[TM] WMoIrRu (space group Pmmm): unit cell volume (Z = 1) = 58.79 Å³
[DFT (PBEsol)] rock-salt CTi (space group Fm-3m, cubic): unit cell volume = 79.10 Å³, number of atoms in the cell = 8
[MACE-MPA-0 (machine-learned potential)] Al3GaN4 (space group C2/m, monoclinic): unit cell volume = 329.0 Å³, number of atoms in the cell = 32
[DFT (PBEsol)] Nb2O5 (space group Pbam, orthorhombic): unit cell volume (14 atoms) = 241.0 Å³
[r2SCAN meta-GGA] Fe2IrNi8 (space group C2/m, monoclinic): unit cell volume = 246.0 Å³, number of formula units Z = 2
[PBE+D3] Bi4IO4P (space group C2/m, monoclinic): unit cell volume (20 atoms) = 411.3 Å³
[rVV10] S2Se3TeTi3 (space group P3m1, trigonal): unit cell volume = 201.5 Å³, number of atoms in the cell = 9
[r2SCAN meta-GGA] P2SeVY4 (space group P2/m, monoclinic): unit cell volume = 193.0 Å³, number of formula units Z = 1